First-principles data

PET-OMat-S (machine-learned potential) gives MnFe₂PtNi₁₂ [R3̄m] a unit cell volume (hexagonal axes) of 546.7 Å³ and a number of atoms in the cell of 48.
DFT-r2SCAN predicts that SrCa₂BiN [P4/mmm] has a unit-cell volume (5 atoms) of 125.6 Å³.
DFT-r2SCAN predicts that Ba₃NSe [Cmcm] has a volume of the unit cell (40 atoms) of 1396 Å³.
PET-OMAD-S (machine-learned potential) predicts that Sr₄Ir₄Ga₂SiGe [I4mm] has a unit cell volume of 542.9 Å³, a number of formula units Z of 2 and a volume per atom of 22.62 Å³.
DFT-PBEsol gives Zr4InGa [C2/m] a cell volume of 248.8 Å³ and a number of formula units Z of 2.
DFT-r2SCAN gives V₉Nb₂ [C2/m] a unit cell volume (22 atoms) of 312.1 Å³.
DFT-r2SCAN predicts that HfSb [Cmcm] has a volume of the conventional unit cell of 189.7 Å³, a number of atoms in the cell of 8 and a volume per atom of 23.71 Å³.
DFT-PBEsol gives La₂YSb₂ [P4/mbm] a unit cell volume of 303.0 Å³, a number of formula units Z of 2 and a volume per atom of 30.30 Å³.